DFT results

compound	symmetry	system	method	remark	result
rhombohedral NdAlO₃(10-11)/rhombohedral CdCl₂(0001) interface	-	-	r2SCAN+rVV10 with HSE06 band edges	4f levels left out	valence band lineup (NdAlO₃ measured from CdCl₂) 1.84 eV; conduction band lineup (NdAlO₃ measured from CdCl₂) 2.65 eV
TmNiGa₂ (010) surface	Cmcm, no. 63	terminated by Tm over 2 Ga	DFT-r2SCAN	-	direction-averaged surface stress (tensile positive) 0.6 N/m
MoPt (110) surface	Pmma, no. 51	4.6 Å film	rMS-RPBEl	-	WF 4.65 eV
F-43m InP(100) on I41/amd BaCu2O2(001)	-	-	r2SCAN+rVV10 with HSE06 band edges	-	valence band lineup (InP measured from BaCu₂O₂) 0.98 eV; conduction band lineup (InP measured from BaCu₂O₂) -0.23 eV
delafossite YCuO₂	R-3m, no. 166	+3% biaxial strain in the (0001) plane	OFR2	-	direction-averaged hole mass mh (harmonic mean) 1.657 m_e
YAgGe	F-43m, no. 216	-	DFT-r2SCAN	-	F_vib(50 K) 24 meV atom⁻¹; F_vib(100 K) 19 meV atom⁻¹; F_vib(200 K) -5 meV atom⁻¹; F_vib(298 K) -39 meV atom⁻¹; F_vib(600 K) -190 meV atom⁻¹; F_vib(1000 K) -450 meV atom⁻¹
Na₈CeSi₆O₁₈	R-3m, no. 166	electrons in the conduction band	HSE06+SOC	The electrons are so heavy that they may hop rather than move in bands, which the calculation assumes	S (300 K, doping 1e+18 cm⁻³) -789 uV/K; S (300 K, doping 1e+19 cm⁻³) -591 uV/K; S (300 K, doping 1e+20 cm⁻³) -393 uV/K; S (300 K, doping 1e+21 cm⁻³) -205 uV/K
Ag₈In₂Ga₃	P2/m, no. 10	-	DFT-r2SCAN	-	shortest Ag–Ga distance 2.67 Å; dNN(Ag–Ag) 2.83 Å; shortest Ag–In distance 2.84 Å
Mg₂IrGe₂	C2/m, no. 12	-	DFT-r2SCAN	-	450 nm reflectance 46 %; 550 nm reflectance 48 %; 633 nm reflectance 53 %; 650 nm reflectance 53 %
Rb₂ZnGe₂O₆	C222₁, no. 20	-	r2SCAN shifted to the HSE06 gap	-	na(589 nm) 1.69; refractive index for 589 nm light polarised parallel to the b-axis 1.70; n (E ∥ c, λ = 589 nm) 1.68
Rb₃Ce₂ScSe₆	C2/m, no. 12	-	r2SCAN+rVV10	-	net magnetization 0.00 μ_B/atom
Co4Sb4SeS3	R3	-	HSE03	-	calculated energy band gap 1.14 eV
Mg₄(CN₂)N₂	Pnma, no. 62	-	DFT-r2SCAN	-	shortest C–N distance 1.22 Å; shortest Mg–N distance 2.06 Å
Li6Zr6HCl18	P1	-	DFT-r2SCAN	-	mean Bader basin volume V_Bader of Li 3.8 Å³; mean Bader basin volume V_Bader of Zr 15.1 Å³; mean Bader basin volume V_Bader of H 5.8 Å³; mean Bader basin volume V_Bader of Cl 29.8 Å³
C₂₀H₁₁N₃	P-1, no. 2	-	r2SCAN+rVV10 shifted to the HSE06 gap	-	calculated blueshift of the absorption onset from the bandgap 0.08 eV; direct absorption onset at α = 10 μm⁻¹ 2.09 eV; ideal solar conversion efficiency of a 0.5 micron thick PV cell without phonon-assisted absorption 20.9 %
cubic Lu₂Sn₂O₇(110) on cubic PbSe(110)	-	-	r2SCAN+rVV10	-	ideal work of separation 0.659 J/m2; shortest interfacial contact distance 2.21 Å; dipole-induced potential shift at the interface -0.0628 eV
Zr₂TiN (10-12) surface	P6₃/mmc, no. 194	-	DFT-r2SCAN	-	WF 3.56 eV
Cs₂AgPbF₆	Fm-3m, no. 225	-	DFT-r2SCAN	-	DOS at the Fermi level 0.16 per eV per atom
ordered Mg₀.₁₂₅Zn₀.₈₇₅Se	F-43m, no. 216	-	r2SCANh	-	E_f -0.97 eV per atom
BiAs₃O₆	P4₃32, no. 212	-	DFT-PBEsol	-	net magnetization 0.00 μ_B/atom
C15H15BrN2O3	P-1	-	r2SCAN+rVV10	-	principal EFG component Vzz at the Br site 72.9 ×10²¹ V/m²; bromine electric field gradient (EFG) asymmetry parameter 0.09; abs(CQ) for Br 544 MHz; highest Br NQR frequency 273 MHz
In₄N₂AsSb	Pmm2, no. 25	-	r2SCAN+rVV10	-	volume per atom 22.4 Å³/atom
Bi2WO6	Pca21	holes	HSE06+SOC	The holes are so heavy that they may hop rather than move in bands, which the calculation assumes	S (900 K, doping 1e+18 cm⁻³) 835 uV/K; S (900 K, doping 1e+19 cm⁻³) 637 uV/K; S (900 K, doping 1e+20 cm⁻³) 439 uV/K; S (900 K, doping 1e+21 cm⁻³) 241 uV/K
K₂Na₂HgP₂	R-3m, no. 166	-	DFT-HSE06	-	calculated minimum direct band gap 1.68 eV; calculated E_gap with SO coupling 1.66 eV; calculated spin-orbit-corrected direct band-gap energy 1.66 eV